NaGeSb (P6$_3$mc), biaxial ε$_∥$ = +1%, (0001) plane
functional: PBEsol
lowest q = 0 optical phonon frequency ν$_{opt}$ (minus sign if imaginary): 33.22 cm-1

BaZnAlF$_7$ (P2$_1$/c)
functional: r2SCAN
DOS effective mass m$_d$* of the conduction band: 0.58 mₑ
N$_c$ at 300 K: 1.1e+19 cm^-3
energy offset of the second conduction band from the first: 0.92 eV
m$_h$*: 34 mₑ
DOS effective mass m*$_{DOS}$ (holes): 23 mₑ
hole effective density of states (Nv) at 300 K: 2.8e+21 cm^-3

Lu$_2$TiO$_5$ (C2/c)
functional: r2SCAN
C46: 14.2 GPa

BaSr2Ag9 (R-3m)
functional: r2SCAN
number of 5p electrons per barium atom in filled states: 6.0
occupied Ba 5p band center relative to the Fermi level: -14.10 eV
number of 4d electrons per silver atom in filled states: 9.9
occupied Ag 4d band center relative to the Fermi level: -4.83 eV

ScAsS (P3m1), spin-orbit: if heavy
functional: r2SCAN
α²F-weighted log-average phonon energy from r2SCAN, including any correction for SOC: 23.5 meV
λ$_{ep}$⟨(ħω)²⟩ in r²SCAN, including any correction for spin–orbit coupling: 170 meV²

C2H8I6N4S2 (C2/c)
functional: r2SCAN+rVV10
convex hull distance ΔE$_{hull}$: 70 meV/atom
cohesive energy per atom: 3.31 eV/atom
mass per unit volume: 3.52 g/cm³
formation enthalpy with spin-orbit coupling: -0.212 eV/atom

NdCrB$_4$ (211) (Pbam)
functional: r2SCAN
work function φ: 3.67 eV

monoclinic PrSc$_3$(BO$_3$)$_4$, T = 600 K
functional: r2SCAN
phonon frequency below which 50% of the heat is carried: 100 cm-1
phonon frequency below which 90% of the heat is carried: 377 cm-1

Hf$_2$CSb (11-20) (R-3m), t$_{film}$ = 10.1 Å
functional: SOGGA
DOS within ~0.2 eV of E$_F$: 0.558 states/eV per atom

C15H13N3O3 (P-1)
functional: r2SCAN+rVV10
energy separation between the two highest valence bands: 0.16 eV

Mn2FeZn (P4/mmm)
functional: PET-OMat-S (machine-learned potential)
remark: doubtful: it relaxed to a cell whose proportions differ from the given one's by over 8%
arithmetic mean of the Voigt and Reuss shear moduli: 55.60 GPa
VRH-averaged elastic modulus E: 137.1 GPa
elastic stiffness c11: 128.6 GPa
elastic stiffness c12: 70.04 GPa
elastic stiffness c13: 73.65 GPa
elastic stiffness c33: 91.34 GPa

HfNbO3N (P-1, #2)
functional: r2SCAN
bulk modulus K: 222 GPa

Y2PtCu4Ga3 (P-4m2), neutral Ga-on-Y antisite, 30-atom cell, from the pure elements
functional: r2SCAN+SOC
remark: doubtful: it includes the strain energy of another functional's geometry
formation enthalpy: 3.13 eV

C$_{11}$H$_9$CuN$_2$O$_6$P (P-1)
functional: r2SCAN+rVV10
μ$_{0M}$: 0.040 T

cristobalite-like GeSe$_2$ (I-42d)
functional: r2SCAN+rVV10
dω/dP of the highest-frequency phonon: 3.4 cm-1/GPa
mode Grüneisen parameter of the highest-frequency phonon: 0.23
minimum of −∂ln ω$_i$/∂ln V over modes with ω$_i$ ≥ 50 cm-1: -0.2
K: 20 GPa

NiC$_4$O$_4$·4H$_2$O (C2/c)
functional: r2SCAN+U+rVV10
remark: without LO-TO splitting
highest Γ-point phonon frequency: 3684 cm-1